barium strontium bismuth nitride Ba₃Sr₃Bi₂N₂ (P6₃/mmc, #194) by r2SCAN+rVV10 => electrons per atom (filled shells, Ba 5p) 5.9, band centre from the valence band top (filled shells, Ba 5p) -13.26 eV, electrons per atom (filled shells, Bi 6s) 1.8, band centre from the valence band top (filled shells, Bi 6s) -9.85 eV, electrons per atom (filled shells, Bi 6p) 4.8, band centre from the valence band top (filled shells, Bi 6p) -1.40 eV